First-principles data

crystal  symmetry  functional  result
trigonal WTi2S2Se4  P3m1  r2SCAN+D3(BJ)  unit-cell volume (Z = 1) 190.5 Å³
CoZnSb2  P-3m1  DFT-r2SCAN  unit cell volume (4 atoms) 76.36 Å³; volume per atom 19.09 Å³
tetragonal Sc3Rh5B2  P4/mbm  DFT-r2SCAN  volume of the unit cell (20 atoms) 275.8 Å³
paradamite (HZn2AsO5)  -  MACE-MPA-0 (machine-learned potential)  cell volume (Z = 2) 220.7 Å³